Calculated properties

compound & symmetry & functional & result \\
\hline
ordered BaTe0.5S0.5 & P4/mmm & r²SCAN+D3(BJ) & unit cell volume (4 atoms) 153.3 Å³; volume per atom 38.32 Å³ \\
C10H6F2N4 & P-1 & BEEF-vdW & unit cell volume 491.5 Å³; number of formula units Z 2 \\
TmPtP & P-6m2 & PBEsol & unit cell volume (Z = 1) 55.86 Å³ \\
La2TiTa3N8 & Cm & PBEsol & unit cell volume 337.7 Å³; number of atoms in the cell 28 \\
Pb8Se7Te & C2/m & GFN1-xTB (tight binding) & unit cell volume 846.2 Å³; number of formula units Z 2 \\
CdS & Cmcm & rVV10 & unit cell volume 181.0 Å³; number of atoms in the cell 8 \\
Li4AuInSn2 & R-3m & PET-OMat-S (machine-learned potential) & unit cell volume (hexagonal axes) 442.1 Å³; number of atoms in the cell 24; volume per atom 18.42 Å³ \\
ordered Ga0.625In0.375P & P3m1 & PBEsol & unit cell volume 352.6 Å³; number of atoms in the cell 16 \\
Zn2Mn2Nb2O9 & P-3c1 & HSE06 & unit cell volume 340.8 Å³; number of formula units Z 2 \\
Mn2Cu3In & Cmc2_1 & PBE & unit cell volume 352.6 Å³; number of formula units Z 4; volume per atom 14.69 Å³ \\
Mg3HfTi2Pt6 & Cmmm & r2SCAN & unit cell volume (24 atoms) 381.5 Å³ \\
SrSbS2I & P2_1/m & r²SCAN+rVV10 & unit cell volume (Z = 2) 332.3 Å³ \\
LiMgMn2GeAs & P4mm & PBEsol & unit cell volume 90.60 Å³; number of atoms in the cell 6 \\
HfZrTi2O8 & P2 & PBE & unit cell volume (12 atoms) 156.4 Å³; volume per atom 13.04 Å³ \\
SnGe4SiN8 & I-4 & SCAN+rVV10 & unit cell volume 322.8 Å³; number of formula units Z 2 \\
Pt2GaSe5F & P-1 & r²SCAN+rVV10 & unit cell volume (36 atoms) 735.1 Å³ \\